First-principles data

When amorphous Si56Ca44 oxynitride with 18% N is calculated with r²SCAN+rVV10 (remark: a learned potential made the glass), the mean Z*_Ca is 2.37 e, the mean Z*_N is -2.16 e, the mean Z*_O is -1.87 e and the mean Z*_Si is 3.04 e. When amorphous GeO2/WO3-doped ZnO (13 mol% GeO2 and 10 mol% WO3) is calculated with r²SCAN+rVV10 (remark: a learned potential made the glass), the mean Z*_Ge is 3.32 e, the mean Z*_O is -1.96 e, the mean Z*_W is 5.07 e and the mean Z*_Zn is 2.17 e.